First-principles data

LuLaC2 [R-3m]; WC; calculated Eg: 0.00 eV
CuGaZn2 [P4/mmm]; PET-MAD-S 1.6 (machine-learned potential); softest optical mode frequency at q = 0 (negative if unstable): 102.8 cm⁻¹
Ca2Ta2O7 [Fd-3m]; r2SCAN meta-GGA; bulk modulus: 164 GPa
C12H10BiCl3N2 [P-1]; r2SCAN+rVV10; Vzz at the Bi nucleus: 13.0 ×10²¹ V/m²; bismuth electric field gradient (EFG) asymmetry parameter: 0.10; Bi NQCC (absolute value): 132 MHz; highest Bi NQR frequency: 22.0 MHz
Al2Sc [P6_3/mmc]; r2SCAN meta-GGA; calculated Eg: 0.00 eV [measured: Al2Sc (C15 (Cu2Mg type), Fd-3m): band gap 0 eV (a metal, no gap)]
distorted perovskite strontium hafnium sulfide; r2SCAN meta-GGA; bulk modulus: 59 GPa
CrGaMg2N4 [Pmn2_1]; r2SCAN meta-GGA; shortest Cr–N bond length: 1.77 Å; shortest Ga–N bond length: 1.93 Å; shortest Mg–N bond length: 2.04 Å
ordered Cs0.5Na0.5H2N [Pm]; HSE12; calculated minimum direct band gap: 3.196 eV